DFT results

At the PET-OMat-S (machine-learned potential) level, AlGaInN6Sc3 (Cm, No. 8) shows a unit cell volume of 326.6 Å³ and a number of formula units Z of 2. At the PBEsol level, Na2O2Zn (I4/mmm, No. 139) shows a unit cell volume (Z = 2) of 143.1 Å³ and a volume per atom of 14.31 Å³.